First-principles data

Calculations on Hg vacancy in CuHg2InS4 (Pmn21) (in the growth that favours it most) with r2SCAN with HSE06 band edges yield a midgap formation energy of 1.56 eV. Calculations on AlAsGeO6 (P1) with DFT (r2SCAN) yield a V/N of 13.7 Å3/atom. Calculations on AlFe2Zr6 (Immm) with DFT (r2SCAN) yield a V/N of 20.1 Å3/atom. With r2SCAN+rVV10 with HSE06 band edges, we obtain for P63/mmc Ti3Al(0001) on P63mc GaN(11-20) (remark: this method failed a lab check: a barrier's change between two metals on one substrate) an n-type SBH of 0.76 eV and a p-type SBH of 2.44 eV. Calculations on AgBi3O6 (P2/m) with DFT (r2SCAN) yield a net magnetic moment μ of 0.00 μ_B/atom. With r2SCAN+rVV10, we obtain for K4Se8Sn3 (Ccce) a shortest Sn–Se bond length of 2.49 Å and a shortest K–Se bond length of 3.30 Å. Calculations on p-type conduction in Mo2N6Sr3 (Imm2) with HSE06 + spin-orbit coupling yield a Seebeck coefficient at 900 K and a carrier concentration of 1e+18 cm⁻³ of 763 μV K⁻¹, a Seebeck coefficient at 900 K and a carrier concentration of 1e+19 cm⁻³ of 564 μV K⁻¹, a Seebeck coefficient at 900 K and a carrier concentration of 1e+20 cm⁻³ of 366 μV K⁻¹ and a Seebeck coefficient at 900 K and a carrier concentration of 1e+21 cm⁻³ of 176 μV K⁻¹. With r2SCAN+rVV10, we obtain for N4TaZr3 (Pm-3m) a V/N of 11.6 Å3/atom. With DFT (r2SCAN), we obtain for CuLaS3Sr (Pnma) (at 600 K) a frequency at which the normalised accumulated lattice thermal conductivity for 100 nm crystallites reaches 50% of 52 1/cm and a frequency at which the normalised accumulated lattice thermal conductivity for 100 nm crystallites reaches 90% of 105 1/cm. With DFT (r2SCAN), we obtain for Ge2Mg7Pt (P3m1) a mean net atomic charge of Mg from Bader analysis of 1.51 e, a mean net atomic charge of Pt from Bader analysis of -4.54 e and a mean net atomic charge of Ge from Bader analysis of -3.02 e. With DFT (r2SCAN), we obtain for B6BaRh12 (R-3m) (remark: metallic, and in good metals electrons carry most of the heat) a B/G ratio of 2.46, a speed of sound (longitudinal) of 5.82 km s⁻¹, a S-wave velocity VS of 2.99 km s⁻¹, an average sound velocity of 3.34 km s⁻¹, a Debye temperature θD of 425 K and a minimum lattice contribution to the thermal conductivity of 1.2 W/(m·K). Calculations on Y3Co4Al4 (I-43m) with DFT (r2SCAN) yield a ΔEf of -0.35 eV/atom. With DFT (r2SCAN), we obtain for Mn2Na2Se4V (C2/m) a ΔE to next VB (same spin) of 0.08 eV. With DFT (r2SCAN), we obtain for AlAuTiZn (Pmmm) a Zn quadrupolar coupling constant CQ (absolute value) of 10.1 MHz, a highest ν_NQR(Zn) of 2.80 MHz, a Vzz at the Al nucleus of 2.21 ×10²¹ V/m², an EFG asymmetry (Al) of 0.27, an Al quadrupolar coupling constant CQ (absolute value) of 7.85 MHz and a highest ν_NQR(Al) of 2.32 MHz. Calculations on LiTlSrO3 (P21/m) with DFT (r2SCAN) yield a Vzz at the Sr nucleus of -2.90 ×10²¹ V/m², an EFG asymmetry (Sr) of 0.46, a Sr quadrupolar coupling constant CQ (absolute value) of 21.4 MHz and a highest ν_NQR(Sr) of 3.50 MHz. With DFT (r2SCAN), we obtain for AlCu3Ge4Y2 (P-4m2) a shortest Cu–Ge bond length of 2.33 Å, a shortest Al–Ge bond length of 2.53 Å and a shortest Y–Cu bond length of 3.10 Å. With r2SCAN+U, we obtain for Cu3GdO8Pb2Sr2 (P4/mmm) a formation energy relative to the convex hull of 13 meV per atom, a density of 7.65 g/cm^3 and an E_form (SOC) of -1.934 eV/atom. Calculations on MgNi3Ti2 (P4/mmm) with DFT (r2SCAN) yield a V/N of 13.8 Å3/atom. With r2SCAN shifted to the HSE06 gap, we obtain for YSeF (Cmcm) a threshold energy for direct absorption of 1 per micrometer of 3.83 eV, a calculated absorption onset relative to the band gap of 0.47 eV, a threshold energy for direct absorption of 10 per micrometer of 4.06 eV, a direct absorption coefficient at 589 nm of 0.00 per μm and an ideal solar cell efficiency for a 0.5 μm thick absorber with direct absorption only of 0.2 %. Calculations on O_As in orthorhombic As2Si (Pbam) (site 4g at 0.17 0.29 0) with r2SCAN+rVV10 with HSE06 band edges yield a number of unpaired electrons (q = +1) of 0.00, a number of unpaired electrons (q = 0) of 1 and a number of unpaired electrons (q = -1) of 0.00. With PET-OMat-S (machine-learned potential), we obtain for AlIn5Sb6 (P-4m2) a ΔEf of -0.11 eV/atom. With r2SCAN+U, we obtain for MnO16P4Sb3 (Pm) a mean net atomic charge of Mn from Bader analysis of 1.86 e, a mean net atomic charge of Sb from Bader analysis of 2.16 e, a mean net atomic charge of P from Bader analysis of 3.87 e and a mean net atomic charge of O from Bader analysis of -1.49 e. Calculations on Cl_O in AgMoO6P (P21/c) (site 4e at 0.04 0.16 0.76) with r2SCAN with HSE06 band edges yield a 0–0 transition energy for hole capture starting from charge state 0 of 1.91 eV, a relaxation energy E_rel (hole capture, initial charge 0) of 0.72 eV, an average phonon energy for hole capture in charge state 0 of 82 meV, a crossing-point barrier for nonradiative multiphonon hole capture by the center in charge state 0 of 0.49 eV, a vertical emission energy for radiative hole capture by the 0 state of 1.19 eV and a spectral width of the emission at room temperature (h⁺ capture, initial q = 0) of 0.60 eV. Calculations on BiCl6NaRb2 (P21/c) with r2SCAN+rVV10 yield an out-of-plane hole effective mass (⊥ ab) of 4.2 m_e, a hole effective mass along b of 7.4 m_e and a hole effective mass along [100] of 11 m_e. Calculations on La5RuZn2 (Pbam) with DFT (r2SCAN) yield a La 5d orbital occupancy per atom of 2.4, a La 5d-band center vs. EF (occupied states) of -1.36 eV, a La 4f orbital occupancy per atom of 0.2, a La 4f-band center vs. EF (occupied states) of -1.25 eV, a Ru 4d orbital occupancy per atom of 7.3 and a Ru 4d-band center vs. EF (occupied states) of -2.18 eV. Calculations on LaNiO2 (P4/mmm) with hybrid DFT (HSE06) yield a calculated electronic band gap of 0.00 eV. Calculations on Ba3NaO9Tc2 (P-3m1) with DFT (r2SCAN) yield a V/N of 13.8 Å3/atom. Calculations on Ag6Be3Sn2MoTe11Br (Cm) with r2SCAN+rVV10 (remark: the magnetic order is undecided) yield a net magnetic moment μ of 0.12 μ_B/atom. Calculations on Al4BaO7 (Pnma) with hybrid DFT (HSE06) yield a calculated electronic band gap of 6.03 eV. Calculations on CuNpO4 (P21/c) with DFT (r2SCAN) yield a B/G ratio of 2.48, a speed of sound (longitudinal) of 4.79 km s⁻¹, a S-wave velocity VS of 2.45 km s⁻¹, an average sound velocity of 2.75 km s⁻¹, a Debye temperature θD of 349 K and a minimum lattice contribution to the thermal conductivity of 0.98 W/(m·K). Calculations on F12Pb4Rb3 (Im-3) with DFT (r2SCAN) yield an average Bader volume of Rb of 27.0 Å³, an average Bader volume of Pb of 20.8 Å³ and an average Bader volume of F of 17.6 Å³. Calculations on O8Sc4Ti (C2/m) with DFT (PBEsol) yield a hole eff. mass (directional harmonic avg.) of 1.621 m_e.